{"formula": "Rb4LaCe3S8", "sg": "R-3m, rhombohedral", "xc": "r2SCAN+rVV10", "energy offset ΔE to the next same-spin valence band [eV]": 0.00, "absolute VBM↑–VBM↓ separation [eV]": 2.04}
{"formula": "Li2CePuCl8", "sg": "P2/m, monoclinic", "xc": "r2SCAN+U", "energy offset ΔE to the next same-spin valence band [eV]": 0.12, "absolute VBM↑–VBM↓ separation [eV]": 1.99}